Simulation summary

* Pt5Si3 [Amm2, No. 38]: PBEsol unit-cell volume (Z = 2) 250.1 Å³, volume per atom 15.63 Å³
* GdCuOSe [P4/nmm]: r2SCAN cell volume V 133.6 Å³, number of formula units Z 2
* Cu2Ga3Th [P6/mmm, No. 191]: r2SCAN unit cell volume (Z = 1) 101.4 Å³, volume per atom 16.90 Å³
* CGaOY [R-3m, No. 166]: r2SCAN volume of the conventional unit cell (hexagonal axes, Z = 6) 328.3 Å³
* BaP3 [C2/m]: HSE06 volume of the unit cell 396.5 Å³, number of formula units Z 4
* Si2Bi2Se [P-3]: r2SCAN+rVV10 unit cell volume (Z = 12) 1655 Å³
* CTaV [Cm, No. 8]: PET-OMat-S (machine-learned potential) unit cell volume (18 atoms) 225.7 Å³
* CuLuO2 [R-3m, No. 166]: r2SCAN+D3(BJ)-ATM unit-cell volume (hexagonal axes, 12 atoms) 172.4 Å³, volume per atom 14.37 Å³
* YFeAl4 [Pmma]: r2SCAN unit-cell volume (12 atoms) 205.8 Å³, volume per atom 17.15 Å³
* HfSe3 [P21/m, No. 11]: r2SCAN+D3(BJ) unit cell volume (8 atoms) 188.4 Å³
* CdMg2Te3 [Cc, No. 9]: r2SCAN+rVV10 volume of the conventional unit cell 811.0 Å³, number of atoms in the cell 24
* BaNb2O6 [Pmma]: r2SCAN unit cell volume 254.2 Å³, number of formula units Z 2
* Cl4Zr [P2/c, No. 13]: r2SCAN+rVV10 unit cell volume 272.0 Å³, number of formula units Z 2
* GaIr2Zn [I4/mmm, No. 139]: r2SCAN unit cell volume 108.9 Å³, number of formula units Z 2, volume per atom 13.61 Å³
* Cs4O4Po [P-1, No. 2]: r2SCAN+rVV10 volume of the unit cell 466.2 Å³, number of atoms in the cell 18, volume per atom 25.90 Å³
* Al5As2Sb3 [Cm, No. 8]: PBEsol conventional cell volume 529.6 Å³, number of formula units Z 2